Calculated properties

Crystal & Space group & Method & Result \\
\hline
triclinic C18H16O3 & P-1 & r2SCAN+rVV10 & number of 2p electrons per carbon atom in filled states 2.8; centroid of the occupied C 2p PDOS (E_VBM = 0) -4.41 eV; number of 1s electrons per hydrogen atom in filled states 0.7; centroid of the occupied H 1s PDOS (E_VBM = 0) -5.21 eV; number of 2p electrons per oxygen atom in filled states 4.6; centroid of the occupied O 2p PDOS (E_VBM = 0) -3.86 eV \\
monoclinic ScPdZnO4 & C2/c & r²SCAN & number of 2p electrons per oxygen atom in filled states 5.0; centroid of the occupied O 2p PDOS (E_VBM = 0) -3.89 eV \\
orthorhombic Cu3PdSr4 & Pmm2 & r²SCAN & number of 4d electrons per palladium atom in filled states 9.7; band center ε_4d − EF of occupied Pd states -2.81 eV; number of 3d electrons per copper atom in filled states 9.9; band center ε_3d − EF of occupied Cu states -2.86 eV \\
monoclinic BaRb4Ge3O9 & C2 & r²SCAN & number of 4p electrons per rubidium atom in filled states 6.0; centroid of the occupied Rb 4p PDOS (E_VBM = 0) -9.14 eV; number of 5p electrons per barium atom in filled states 5.9; centroid of the occupied Ba 5p PDOS (E_VBM = 0) -10.10 eV; number of 4s electrons per germanium atom in filled states 0.6; centroid of the occupied Ge 4s PDOS (E_VBM = 0) -6.59 eV \\
trigonal HfHg3Se2F6 & P-3m1 & r²SCAN & number of 5d electrons per mercury atom in filled states 9.9; centroid of the occupied Hg 5d PDOS (E_VBM = 0) -4.66 eV; number of 5d electrons per hafnium atom in filled states 1.4; centroid of the occupied Hf 5d PDOS (E_VBM = 0) -3.31 eV; number of 4p electrons per selenium atom in filled states 4.6; centroid of the occupied Se 4p PDOS (E_VBM = 0) -1.13 eV \\
Ba12As5N2 & C2/m & r2SCAN+rVV10 & number of 2p electrons per nitrogen atom in filled states 4.7; centroid of the occupied N 2p PDOS (E_VBM = 0) -1.85 eV \\
tetragonal Zn3Au13 & P4mm & r²SCAN & number of 5d electrons per gold atom in filled states 9.8; band center ε_5d − EF of occupied Au states -4.58 eV; number of 3d electrons per zinc atom in filled states 10; band center ε_3d − EF of occupied Zn states -7.77 eV \\
hexagonal Ga5AuSc3 & P-62m & r²SCAN & number of 3d electrons per scandium atom in filled states 1.9; band center ε_3d − EF of occupied Sc states -2.23 eV; number of 5d electrons per gold atom in filled states 9.4; band center ε_5d − EF of occupied Au states -6.24 eV; number of 4s electrons per gallium atom in filled states 1.0; band center ε_4s − EF of occupied Ga states -7.54 eV \\
K4YNp3S8 & R-3m & r2SCAN+rVV10 & number of 3p electrons per potassium atom in filled states 6.0; centroid of the occupied K 3p PDOS (E_VBM = 0) -14.60 eV; number of 4d electrons per yttrium atom in filled states 1.7; number of 6d electrons per neptunium atom in filled states 1.9; number of 5f electrons per neptunium atom in filled states 4.2; centroid of the occupied Np 5f PDOS (E_VBM = 0) -0.70 eV \\
RbCu2Br2Cl & Cmcm & r2SCAN+rVV10 & number of 4p electrons per rubidium atom in filled states 6.0; centroid of the occupied Rb 4p PDOS (E_VBM = 0) -10.89 eV; number of 3d electrons per copper atom in filled states 9.9; centroid of the occupied Cu 3d PDOS (E_VBM = 0) -1.01 eV; number of 4p electrons per bromine atom in filled states 5.6; centroid of the occupied Br 4p PDOS (E_VBM = 0) -3.42 eV \\
La6PdIn3 & P21/m & r²SCAN & number of 5d electrons per lanthanum atom in filled states 2.2; band center ε_5d − EF of occupied La states -1.50 eV; number of 4f electrons per lanthanum atom in filled states 0.1; band center ε_4f − EF of occupied La states -1.11 eV; number of 4d electrons per palladium atom in filled states 9.2; band center ε_4d − EF of occupied Pd states -3.23 eV \\
monoclinic Mn3Tl2O8 & C2/m & r2SCAN+U & number of 2p electrons per oxygen atom in filled states 5.0; band center ε_2p − EF of occupied O states -4.15 eV \\